Simulation summary

With r2SCAN, we obtain for TaNiPdPt [I-4m2] a volume per atom of 14.3 Å3/atom.